Calculated properties

compound & space group & theory & result \\
\hline
PdCu5Zn4 & C2/m & DFT (r2SCAN) & stiffness matrix element C44 80.5 GPa; stiffness matrix element C55 27.4 GPa; stiffness matrix element C66 71.9 GPa; stiffness matrix element C15 17.7 GPa; stiffness matrix element C25 5.9 GPa; stiffness matrix element C35 -22.6 GPa \\
Ag2CdSiTeSe3 & Cm & r²SCAN+rVV10 & average Ag vibrational frequency ωav 75 cm⁻¹; average Cd vibrational frequency ωav 90 cm⁻¹; average Si vibrational frequency ωav 341 cm⁻¹; average Te vibrational frequency ωav 111 cm⁻¹; average Se vibrational frequency ωav 149 cm⁻¹ \\
Y3Pd2Ga9 & Immm & DFT (r2SCAN) & density ρ 7.31 g/cc \\
LaNbPO & P4/nmm & hybrid DFT (HSE06) & calculated energy band gap 0.00 eV \\
KNa5Br6 & C2/m & r²SCAN+rVV10 & me* 0.34 m₀ \\
Y5NiGa2 & Pbam & DFT (r2SCAN) & σ_abs/V for a small spherical nanoparticle in water at λ = 400–700 nm 21 μm²/μm³; σ_abs/V for a small spherical nanoparticle in water at λ = 700–1350 nm 5.9 μm²/μm³ \\
γ-InSe & R3m & HSE06+SOC & Seebeck coefficient Sa of the undoped material at 600 K -828 μV/K; Seebeck coefficient Sa of the undoped material at 900 K -559 μV/K; Seebeck coefficient along c at zero doping and T = 900 K -16 μV/K \\
FrGaP & Immm & r²SCAN+rVV10 & Fermi-level density of states g(EF) in the presence of SOC 0.26 per eV per atom \\